r2SCAN predicts that the (001) face of Ba2Pd(AsO4)2 (space group C2/m, no. 12) has a VBM depth below vacuum of 5.52 eV.

r2SCAN+rVV10 predicts that Rb4Sc3USe8 (space group R-3m, no. 166) has a spontaneous magnetization of 0.077 T and a spin polarization at the Fermi level of 91 %.

r2SCAN gives interstitial boron (B(i)) diffusion in garnet Y3Al5O12 (space group Ia-3d, no. 230) (q = +3) a 3D migration barrier of 1.27 eV.

HSE06 gives NiTi4S8 (space group R-3m, no. 166) a computed band gap of 0.00 eV.

r2SCAN+D3(BJ) predicts that TiMoReS6 (space group Cm, no. 8) has a min. Mo–1NN distance of 2.391 Å and a d_max from Mo to its first coordination shell of 2.399 Å.

r2SCAN gives BaNiAs2 (space group Fmm2, no. 42) an intraband plasma frequency of 3.21 eV, a v_F,rms of 4.36 ×10⁵ m/s, a bulk resistivity × electron mean free path of 21.8 ×10⁻¹⁶ Ω m², a smallest principal plasma frequency of 0.86 eV, a ħω_p (max) of 3.94 eV and a ρ × λ (best axis) of 14.9 ×10⁻¹⁶ Ω m².

r2SCAN+rVV10 gives BaSrGeS4 (space group P21/m) an E_above_hull of 0.0 meV per atom, an atomisation energy per atom of 4.64 eV/atom and a density ρ of 3.85 g/cm3.

r2SCAN+rVV10 predicts that melt-quenched amorphous SiMgOx (Si:Mg = 56:44) (remark: a learned potential made the glass; this method failed its lab check; its conductivities tend to be low) has an Allen-Feldman thermal conductivity at 600 K of 1.27 W m⁻¹ K⁻¹.